Calculated properties

TM gives a neutral Cu vacancy in Cu6NbO8 in Fm-3m (30-atom cell, from the pure elements) (remark: doubtful: it includes the strain energy of another functional's geometry) a ΔE_f of -0.39 eV.
r²SCAN predicts that a neutral missing Zr atom in Sr2ZrIrO6 in I4/m (Zr-rich conditions) has a ΔE_f of 9.57 eV.
PBEsol gives a neutral As-on-Nb antisite defect in BaNbAs in P4/nmm (24 atoms per supercell, pure elements as reference) a ΔE_f of 0.43 eV.
HSE06 predicts that a neutral Al-on-Sb antisite defect (site 2 of 3) in GaAl5As3Sb3 in Pm (48 atoms per supercell, pure elements as reference) has a ΔE_f of 2.83 eV.
r2SCAN+rVV10 predicts that a neutral missing As atom in wurtzite InAs (As-rich conditions) has a ΔE_f of 2.70 eV.
BEEF-vdW predicts that a neutral missing Cs atom in CsGaBr4 in Pnma (24 atoms per supercell, pure elements as reference) (remark: doubtful: it includes the strain energy of another functional's geometry) has a ΔE_f of 5.23 eV.
optB88-vdW gives a neutral Li vacancy in LiZr3 in I4/mmm (32-atom cell, Zr-rich) (remark: doubtful: it includes the strain energy of another functional's geometry) a ΔE_f of 2.09 eV.
r2SCAN+U gives a neutral missing O atom in Magnéli phase Ti8O15 (under O-rich conditions, 2i site with fractional coordinates 0.43, 0.65, 0.52) a ΔE_f of 5.29 eV.
PBEsol predicts that a neutral missing In atom (site 3 of 4) in ScIn4GaN6 in Cm (36 atoms per supercell, pure elements as reference) has a ΔE_f of 6.53 eV.
HSE06 predicts that a neutral O vacancy in Sn2O3 in R-3 (O-rich) has a ΔE_f of 4.19 eV.
HSE06 gives a neutral native Al interstitial in Ga2AlP3 in Cm (36 atoms per supercell, pure elements as reference) (remark: doubtful: it includes the strain energy of another functional's geometry) a ΔE_f of 4.58 eV.
PBEsol predicts that a neutral Si-on-Ag antisite defect in BaMg2AgSi in I4mm (25 atoms per supercell, pure elements as reference) has a ΔE_f of -0.41 eV.
MACE-MPA-0+D3(BJ) (machine-learned potential) predicts that a neutral missing Y atom in BaYF5 in P4/mmm (28 atoms per supercell, pure elements as reference) has a ΔE_f of 19.00 eV.
HSE06 predicts that a neutral missing Si atom (next to 2 Si, 4 Ta and 2 Ti) in TiTa2VSi8 in C2 (36 atoms per supercell, pure elements as reference) (remark: doubtful: it includes the strain energy of another functional's geometry) has a ΔE_f of -0.45 eV.
r²SCAN predicts that a neutral missing O atom in Ba3SrO4 in Pm-3m (O-rich conditions) has a ΔE_f of 5.99 eV.
PBEsol gives a neutral native Pd interstitial in CaSc2Pd2 in P4/mbm (30 atoms per supercell, pure elements as reference) a ΔE_f of -0.60 eV.